DFT results

According to r²SCAN+rVV10, AuAsSe (P21/c) has an E<sub>exf</sub> of 25.3 meV Å⁻², an E<sub>exfoliation</sub> of 147 meV atom⁻¹ and a monolayer ionization energy of 5.18 eV.
At the r²SCAN+rVV10 level, ordered TiTe<sub>0.5</sub>Se<sub>1.5</sub> (C2/m, No. 12) shows an E<sub>exf</sub> of 20.7 meV Å⁻², an E<sub>exfoliation</sub> of 77 meV atom⁻¹, a monolayer DOS at E<sub>F</sub> of 0.30 per eV per atom, a band overlap energy of an isolated layer of 0.25 eV and a monolayer work function of 5.23 eV.